DFT results

Crystal; Space group; Case; Functional; Result
YNi2Al; P6_3/mmc, No. 194; -; DFT (r2SCAN); calculated band gap 0.00 eV
Nb2O3; R-3, No. 148; p-type conduction; HSE06 + SOC; "Seebeck coefficient at 600 K (doping 1e+18 per cm³) 341 μV/K; Seebeck coefficient at 600 K (doping 1e+19 per cm³) 355 μV/K; Seebeck coefficient at 600 K (doping 1e+20 per cm³) 197 μV/K; Seebeck coefficient at 600 K (doping 1e+21 per cm³) 53 μV/K"
Au9Sn; C2/m; -; DFT (r2SCAN); "states at the Fermi level per eV per atom of its element (Au 5d) 0.089; states at the Fermi level per eV per atom of its element (Sn 5s) 0.11; states at the Fermi level per eV per atom of its element (Sn 5p) 0.46"
Sr6CTeCl6; P4/mmm, No. 123; -; DFT (PBEsol); "elastic constant C44 11.89 GPa; Poisson's ratio (Hill average) 0.262; longitudinal speed of sound in a polycrystal 4.205 km/s; transverse speed of sound in a polycrystal 2.388 km/s; elastic Debye temperature 253.4 K"
Mg5S4Te; I-4m2; -1% biaxial strain in the (001) plane; SG4; static dielectric constant 7.1
ThCr2Ge2; I4/mmm, No. 139; -; DFT (r2SCAN); bulk modulus 108 GPa
CaAu4Al8Si; P4mm, No. 99; -; DFT (r2SCAN); "interband ε2 (3 eV) 19; interband ε2 (5 eV) 6.8"
Nb5In; Cmmm, No. 65; -; DFT (r2SCAN); "mean Bader charge (Nb) 0.14 e; mean Bader charge (In) -0.71 e"